Computed values

crystal  symmetry  experiment  method  electrical resistivity at 300 K [μΩ-cm]
PdCuZn  Cmmm  -  PBEsol  4.5
SnCu2Sb  P-6m2  -  PBEsol  8.9
Sc2NSe  P63/mmc  -  PBEsol  28.7
AlB2-type YB$_2$  -  resistivity = 39 μΩ cm (298 K)  r2SCAN  14.7